First-principles data

Q: What does r2SCAN meta-GGA give for ScTi4CN4 (R-3m, no. 166)?
A: The unit cell volume (hexagonal axes) is 297.9 Å³ and the number of atoms in the cell is 30.

Q: What does GGA-PBEsol give for LaAu2Ge2 (I4/mmm, no. 139)?
A: The unit cell volume is 203.7 Å³, the number of atoms in the cell is 10 and the volume per atom is 20.37 Å³.